Simulation summary

[r2SCAN] PtLaSr2O6 (P2_1/c), (010) facet, O termination above O and Sr: on-site magnetic moment μ of the outermost Pt atoms = 0.50 μ_B
[r2SCAN] FeCo3 (P4/mmm), (110) surface, ending in FeCo3 over FeCo3: on-site magnetic moment μ of the outermost Fe atoms = 3.13 μ_B, on-site magnetic moment μ of the outermost Co atoms = 2.03 μ_B
[r2SCAN] RuAs (Pnma), (001) facet, As termination above Ru: on-site magnetic moment μ of the outermost Ru atoms = 0.01 μ_B
[r2SCAN] GdTl3 (Pm-3m), (111) surface, ending in GdTl3 over GdTl3: on-site magnetic moment μ of the outermost Gd atoms = 7.27 μ_B
[r2SCAN] FeTe2 (Pa-3), (111) surface, ending in 3 Te over Te: on-site magnetic moment μ of the outermost Fe atoms = 3.21 μ_B
[r2SCAN+U] CrCaSrF7 (Pnma), (001) facet, Ca termination above 2 F: on-site magnetic moment μ of the outermost Cr atoms = 2.40 μ_B
[r2SCAN] MgRhTeO6 (P-31c), (0001) surface, ending in half a plane of Mg over 3 O: on-site magnetic moment μ of the outermost Rh atoms = 0.47 μ_B
[r2SCAN] alpha-V2Cu2O7, (110) facet, 3 O (out of CuVO4) termination above CuVO (out of CuVO4) and V: on-site magnetic moment μ of the outermost Cu atoms = 0.59 μ_B
[r2SCAN+U] TiNi2O4 (Fd-3m), (110) facet, a half-occupied layer of NiO2 termination above NiTiO2: on-site magnetic moment μ of the outermost Ni atoms = 1.61 μ_B
[r2SCAN+U] MnRbCl3 (Pm-3m), (100) facet, a half-occupied layer of RbCl termination above MnCl2: on-site magnetic moment μ of the outermost Mn atoms = 4.38 μ_B